DFT results

| Compound | Symmetry | Functional | Result |
|---|---|---|---|
| In₄PAsBiSb | No. 6 | PET-OMAD-S (machine-learned potential) | cell volume 249.7 Å³; number of formula units Z 1; volume per atom 31.22 Å³ |
| tantalum mononitride | No. 109 | MACE-MPA-0 (machine-learned potential) | unit-cell volume 87.03 Å³; number of formula units Z 4 |